When YGaAlN3 (Imm2) is calculated with revTPSS, the unit cell volume (12 atoms) is 132.4 Å³ and the volume per atom is 11.03 Å³.